First-principles data

Ba<sub>6</sub>N<sub>3</sub>HCl<sub>2</sub> (space group P-3m1, trigonal) was studied in r2SCAN+rVV10, where its electron band mass equals 0.71 m0.
Ba<sub>3</sub>CuPtO<sub>6</sub> (space group C2/c, monoclinic) was studied in r2SCAN, where its electron band mass equals 13.00 m0.
Within r2SCAN+U+rVV10, Li2MnNpCl8 (space group P2/m) is found to have an electron band mass of 8.50 m0.
Within r2SCAN+rVV10, SrOsCl<sub>6</sub> (space group R-3m, rhombohedral) is found to have an electron band mass of 5.60 m0.
Na<sub>2</sub>SrSiSe<sub>4</sub> (space group I-42m, tetragonal) was studied in WC, where its electron band mass equals 0.21 m0.
Within r2SCAN+rVV10, K<sub>2</sub>CuAsCl<sub>6</sub> (space group C2, monoclinic) is found to have an electron band mass of 0.53 m0.
Within PBEsol, RbTlTe (space group R3m, rhombohedral) is found to have an electron band mass of 0.36 m0.
pyroxene CaNiGe<sub>2</sub>O<sub>6</sub> was studied in r2SCAN+U, where its electron band mass equals 0.39 m0.